Calculated properties

Compound, Symmetry, Theory, Remark, Result
Ho2V2O7, Fd-3m, PBE+U, -, volume of the unit cell (Z = 8) 1025 Å³
SrGa2P2, R-3m, r2SCAN+SOC, -, "volume of the unit cell (hexagonal axes, 15 atoms) 335.7 Å³"
LiNbTe3O12, P2, DFT (r2SCAN), -, volume of the unit cell 215.2 Å³; number of atoms in the cell 17
Ag2ZnSiTe4, I-42m, hybrid DFT (HSE06), -, volume of the unit cell 482.5 Å³; number of formula units Z 2
CaLaY14, Amm2, DFT (r2SCAN), -, volume of the unit cell (Z = 2) 1096 Å³
Li2Se2AsPS2, Pm, PET-MAD-S 1.6 (machine-learned potential), -, volume of the unit cell 486.5 Å³; number of atoms in the cell 24; volume per atom 20.27 Å³
FeCo3Cr2O8, Cm, PBE+U, -, volume of the unit cell (Z = 2) 303.5 Å³
CrSb2Se6, R3, r2SCAN+rVV10, -, "volume of the unit cell (hexagonal axes, 27 atoms) 695.1 Å³"
platinum diiodide (PtI2), Pnnm, DFT (r2SCAN), -, volume of the unit cell (Z = 2) 217.4 Å³; volume per atom 36.23 Å³
YPaAs2, P4/nmm, DFT (r2SCAN), -, volume of the unit cell (Z = 2) 195.0 Å³
Ba2TiGeO6, Fm-3m, PET-OMat-S (machine-learned potential), -, volume of the unit cell 512.2 Å³; number of atoms in the cell 40; volume per atom 12.80 Å³
Fe6Al3VSi2, Cmmm, hybrid DFT (HSE06), -, volume of the unit cell 259.0 Å³; number of formula units Z 2
Pt3Pd, Pm-3m, optB86b-vdW, -, volume of the unit cell 60.90 Å³; number of atoms in the cell 4; volume per atom 15.22 Å³
Mn4Ni4SbAs3, P-43m, DFT (r2SCAN), -, volume of the unit cell 183.5 Å³; number of atoms in the cell 12
C4H7Al3FN2O12P3, P-1, r2SCAN+rVV10, -, volume of the unit cell (Z = 2) 747.5 Å³
MgBe4Te5, I-4, HSEsol, -, volume of the unit cell (20 atoms) 476.8 Å³
Ca3BN3, P4/mmm, DFT (r2SCAN), -, volume of the unit cell 102.1 Å³; number of atoms in the cell 7
fluorite calcium difluoride, -, DFT (r2SCAN), -, volume of the unit cell (12 atoms) 160.9 Å³; volume per atom 13.41 Å³
Ga3PAs2, Cm, PBE+D3(BJ), -, volume of the unit cell (Z = 4) 534.8 Å³
delafossite CuCoO2, R-3m, DFT (r2SCAN), -, "volume of the unit cell (hexagonal axes, Z = 3) 117.2 Å³"
Pt3Rh, Pm-3m, rSCAN, -, volume of the unit cell 59.76 Å³; number of formula units Z 1; volume per atom 14.94 Å³
caesium tetrachloromercurate (Cs2HgCl4), P21, DFT (LDA), doubtful: it relaxed to a cell whose proportions differ from the given one's by over 8%, volume of the unit cell (Z = 2) 442.2 Å³
Ca2MgO3, P-3m1, hybrid DFT (HSE06), -, volume of the unit cell (6 atoms) 73.98 Å³; volume per atom 12.33 Å³
KBaMo2O6, F-43m, PBE+U, -, volume of the unit cell (Z = 4) 536.4 Å³; volume per atom 13.41 Å³
YSc3O6, Ia-3, DFT (r2SCAN), -, volume of the unit cell 1010 Å³; number of formula units Z 8; volume per atom 12.62 Å³
zinc-blende indium(III) phosphide, F-43m, PET-OMat-S+D3(BJ) (machine-learned potential), -, volume of the unit cell 204.6 Å³; number of atoms in the cell 8
epsilon-FeSi, P213, DFT (r2SCAN), -, volume of the unit cell 87.04 Å³; number of atoms in the cell 8; volume per atom 10.88 Å³
PtCoCuAl, P4mm, PET-OMat-S (machine-learned potential), -, volume of the unit cell (4 atoms) 51.72 Å³
Nb2Se3, P-62c, r2SCAN+rVV10, -, volume of the unit cell 1452 Å³; number of formula units Z 14
Mg8As4BrCl3, R-3m, SevenNet-0 (machine-learned potential), -, volume of the unit cell (hexagonal axes) 1059 Å³; number of formula units Z 3; volume per atom 22.05 Å³
SrSnS3, R-3c, revTPSS, -, "volume of the unit cell (hexagonal axes, Z = 6) 726.9 Å³"
GaIn2N2As, P3m1, DFT-PBE, -, volume of the unit cell (6 atoms) 111.6 Å³; volume per atom 18.59 Å³